First-principles data

DFT-r2SCAN predicts that Ge2OF5 in C2/m has an αe of 4.57, an electron polaron binding energy Ep of 217 meV, an electron polaron effective mass of 1.9 m0, a Fröhlich coupling constant α for holes of 10.8 and a mean longitudinal optical phonon energy of 44 meV.
DFT-r2SCAN gives Mg3Al14O24 in Cm an αe of 1.66, an electron polaron binding energy Ep of 168 meV, an electron polaron effective mass of 0.55 m0, a Fröhlich coupling constant α for holes of 10.4 and a mean longitudinal optical phonon energy of 99 meV.
DFT-r2SCAN predicts that BiZrSbO6 in P-31c has an αe of 2.12, an electron polaron binding energy Ep of 125 meV, an electron polaron effective mass of 0.77 m0, a Fröhlich coupling constant α for holes of 2.28, a polaron binding energy for holes of 135 meV and a hole effective mass including the polaron correction of 0.94 m0.
DFT-r2SCAN gives LaScO2S in P4mm an αe of 2.07, an electron polaron binding energy Ep of 130 meV, an electron polaron effective mass of 1.4 m0, a Fröhlich coupling constant α for holes of 2.30, a polaron binding energy for holes of 144 meV and a hole effective mass including the polaron correction of 2.0 m0.
DFT-r2SCAN predicts that palmierite-type Ba3V2O8 has an αe of 7.19, a Fröhlich coupling constant α for holes of 7.88 and a mean longitudinal optical phonon energy of 34 meV.
DFT-r2SCAN gives melilite-type Dy2Be2GeO7 an αe of 2.07, an electron polaron binding energy Ep of 140 meV, an electron polaron effective mass of 0.73 m0 and a mean longitudinal optical phonon energy of 66 meV.
DFT-r2SCAN gives Zn2GaTaN4 in Pmn2_1 an αe of 0.816, an electron polaron binding energy Ep of 64 meV, an electron polaron effective mass of 0.69 m0 and a mean longitudinal optical phonon energy of 78 meV.
r²SCAN+rVV10 and r²SCAN predicts that Ba3Si2As4 in C2/c has an αe of 1.24, an electron polaron binding energy Ep of 22 meV, an electron polaron effective mass of 0.53 m0, a Fröhlich coupling constant α for holes of 2.25, a polaron binding energy for holes of 40 meV and a hole effective mass including the polaron correction of 2.4 m0.